| Formula | Space group | Functional | Cell volume V [Å³] | Number of formula units Z |
|---|---|---|---|---|
| Sn3Ge3SeS3Te2 | P1 | PET-OMAD-S (machine-learned potential) | 294.4 | 1 |